Computed values

Task: estimate the r2SCAN+rVV10 result for the neutral H interstitial (H_{i}) in rutile-type MnF2 (calculated in a cell of 24 atoms) (remark: doubtful: the cell's symmetry or starting geometry may have kept it from a lower structure).
Answer: calculated largest energy gap near the Fermi level 2.538 eV and calculated gap between the highest occupied and lowest unoccupied levels 0.000 eV
As measured, undoped MnF2 (rutile, P42/mnm) has a band gap of 9.0 eV.

Q: What does PBEsol give for C substituting for N (site 1 of 6) in GaAl5N6 (Cm) (8.33% C)?
A: The calculated largest energy gap near the Fermi level is 2.836 eV and the calculated gap between the highest occupied and lowest unoccupied levels is 0.000 eV.

Task: estimate the PBEsol result for a neutral Ge antisite on the Si site (Ge_{Si}) (4-fold site) in GeSi2N4 (Imma) (calculated in a cell of 28 atoms).
Answer: calculated largest energy gap near the Fermi level 2.021 eV and calculated gap between the highest occupied and lowest unoccupied levels 2.021 eV